According to vdW-DF2, Ni4TiSiO8 (space group F-43m) (remark: another spin order may be lower) has a magnetic moment of 8.00 μB/formula unit.
According to r2SCAN, PaHfCo2 (space group P2_1/m) has a total magnetic moment of 0.00 μB per formula unit.
According to r2SCAN+rVV10, Os5Ga2Si6 (space group I4_122) has a total spin moment of 0.00 μB per formula unit.
According to r2SCAN, KTb2CuS4 (space group Cmcm) (remark: 4f moments left out) has a magnetic moment per formula unit of 0.00 μB.
According to r2SCAN+rVV10, CsAlS2 (space group C2/c) has a total magnetic moment per formula unit of 0.00 Bohr magnetons.
At the r2SCAN level, Na2Rh (space group Fm-3m) (remark: another spin order may be lower) shows a total magnetic moment per formula unit of 0.96 Bohr magnetons.
According to r2SCAN, BaTaNbO6 (space group P4mm) has a net magnetic moment of 0.00 μB per formula unit.
At the r2SCAN level, YMgIn (space group P-62m) shows a magnetic moment per formula unit of 0.00 μB.
At the r2SCAN level, K3Cu8S8 (space group Imm2) shows a total spin moment of 0.00 μB per formula unit.
According to r2SCAN, AgAl3As2Te2 (space group P-4m2) has a total spin moment of 0.00 μB/formula unit.
According to PBEsol, AuCoF6 (space group P-1) (remark: other calculations of this phase find no net moment) has a magnetic moment of 4.0 μB per formula unit.
At the LDA level, IrCo2 (space group I4/mcm) (remark: another spin order may be lower) shows a net magnetic moment of 3.79 μB/formula unit.
According to r2SCAN, CaIrAsO6 (space group P-31c) has a total magnetic moment of 0.00 μB per formula unit.
According to r2SCAN+U, NiMnI4 (space group Imma) has a total magnetic moment per formula unit of 0.00 Bohr magnetons.
At the HSE06 level, 1T-MnSe2 (space group P-3m1) shows a magnetic moment of 3.00 μB/formula unit.
At the r2SCAN level, Cu2MnHfS4 (space group I-42m) shows a total spin moment of 0.00 μB/formula unit.
At the r2SCAN level, CaHfZr2C2N2 (space group R3m) shows a total spin moment of 0.00 μB per formula unit.
At the r2SCAN level, LiGeS (space group P-3m1) shows a total magnetic moment of 0.00 μB per formula unit.
According to r2SCAN, Y2Ge2O7 (space group P4_12_12) has a magnetic moment of 0.00 μB per formula unit.
At the PBE+U level, Eu3MnCoC6 (space group P6_3/m) (remark: another spin order may be lower) shows a total magnetic moment per formula unit of 18.24 μB.
According to r2SCAN, Th3As5S (space group P21/c) has a total magnetic moment of 0.00 μB per formula unit.
At the r2SCAN level, KAg3F6 (space group Cmmm) shows a net moment of 0.00 μB/formula unit.
According to r2SCAN, TiCu5 (space group F-43m) has a net magnetic moment of 0.00 μB per formula unit.
According to r2SCAN, Mn4Si (space group Cmcm) has a total magnetic moment per formula unit of 0.00 μB.
According to r2SCAN+U, BaV13O18 (space group P-1) has a magnetic moment of 0.00 μB per formula unit.
At the r2SCAN+rVV10 level, Tl2ThSe3 (space group P2_1/m) shows a net moment per formula unit of 0.00 μB.
According to r2SCAN+rVV10, RuRhCo2 (space group Cmmm) (remark: another spin order may be lower) has a magnetic moment of 6.21 μB per formula unit.
According to WC, Sc4TiCd5 (space group P4/mmm) (remark: another spin order may be lower) has a net moment per formula unit of 1.27 μB.
At the r2SCAN level, Zr7Ta3N5 (space group Amm2) shows a total magnetic moment of 0.00 μB per formula unit.
According to r2SCAN, KPbBiTeO6 (space group P2_1) has a magnetic moment of 0.00 μB per formula unit.
At the PBEsol level, LaCoPtSi2 (space group I-4m2) (remark: another spin order may be lower) shows a total spin moment of 1.01 μB per formula unit.
At the r2SCAN level, ZrVCo4 (space group F-43m) shows a total spin moment per formula unit of 7.17 μB.